GaInPdSr (space group No. 160); r²SCAN; cell volume (hexagonal axes) 298.3 Å³; number of formula units Z 3
Co5As (space group Cmmm); HSE06 (remark: doubtful: the cell isn't fully relaxed); unit cell volume 153.7 Å³; number of atoms in the cell 12
Cu2Ni3 (space group No. 166); r²SCAN; unit-cell volume (hexagonal axes) 162.8 Å³; number of atoms in the cell 15; volume per atom 10.85 Å³
half-Heusler ZnNiSb; PBEsol; unit cell volume 199.9 Å³; number of atoms in the cell 12; volume per atom 16.66 Å³
CaHAsO4·2H2O (space group No. 9); r2SCAN+rVV10; unit cell volume (Z = 4) 505.4 Å³
Ta (space group Fm-3m); PBE; unit cell volume (4 atoms) 75.35 Å³
Mn2V (space group No. 139); revTPSS; unit cell volume (6 atoms) 66.28 Å³; volume per atom 11.05 Å³
IrTiInO5 (space group No. 9); r2SCAN+U; conventional cell volume 368.3 Å³; number of formula units Z 4
LiCl (space group No. 194); WC; unit-cell volume (4 atoms) 69.25 Å³
Cd2N (space group No. 60); HSE06; cell volume 204.5 Å³; number of atoms in the cell 12
orthorhombic CrTmO3; r2SCAN+U; unit cell volume (20 atoms) 212.6 Å³
MnMgF4 (space group No. 65); PET-OMat-S (machine-learned potential); unit cell volume 151.0 Å³; number of atoms in the cell 12; volume per atom 12.58 Å³
Zr3Nb2N5 (space group C2/m); PBEsol; cell volume V 225.3 Å³; number of atoms in the cell 20; volume per atom 11.26 Å³
AlIn3As4 (space group No. 25); LDA; unit cell volume 211.2 Å³; number of formula units Z 1
In5GaP5Bi (space group No. 25); r²SCAN; cell volume (Z = 1) 319.2 Å³; volume per atom 26.60 Å³
B2 PdLu; PBEsol; cell volume V 38.92 Å³; number of formula units Z 1
AlWTiC (space group No. 187); PBEsol; cell volume V 105.5 Å³; number of formula units Z 2
PdBaO3 (space group No. 194); vdW-DF-C09; cell volume 144.1 Å³; number of atoms in the cell 10
Li2Si2O5 (space group No. 37); rigid-ion Morse (force field); unit cell volume 415.6 Å³; number of formula units Z 4
ThO2 (space group Fm-3m); PBEsol; unit cell volume 172.0 Å³; number of atoms in the cell 12
Ba2MnZn2Sb2O2 (space group I4/mmm); r²SCAN; conventional cell volume (Z = 2) 387.4 Å³; volume per atom 21.52 Å³
Li7NaSe4 (space group No. 215); PBEsol; cell volume 224.1 Å³; number of formula units Z 1; volume per atom 18.67 Å³
Pb4ZnSe5 (space group No. 166); MACE-MPA-0 (machine-learned potential); volume of the unit cell (hexagonal axes) 829.3 Å³; number of formula units Z 3
Re2WS5Te (space group No. 8); LDA; conventional cell volume 332.4 Å³; number of formula units Z 2